Simulation summary

According to r²SCAN, Al1 C1 Co2 Fe1 (P4/mmm) has a length of lattice vector a of 3.758 Å, a lattice constant c of 3.726 Å, a density ρ of 6.711 g cm⁻³, an average nearest-neighbor distance ⟨d_NN⟩ of 2.026 Å and an average distance d_avg from Al to the 12 nearest atoms of 2.650 Å. According to HSE06, rock salt RbF (Fm-3m) has an E_f of -2.73 eV atom⁻¹. In the lab, RbF (Fm-3m) shows a formation enthalpy of -549.3 kJ/mol (298 K). According to PET-OMat-S (machine-learned potential), Nb1 Ru1 Si1 (P-6m2) (biaxial ε_∥ = +1%, (10-10) plane) has a frequency of the lowest Γ-point optical mode (negative values denote imaginary frequencies) of 118.6 cm^-1. At the r2SCAN+rVV10 level, Cl6 H1 I1 Tc1 (P1) shows a NN H–Cl separation of 1.40 Å, a NN Tc–Cl separation of 2.26 Å and a NN I–Cl separation of 2.56 Å.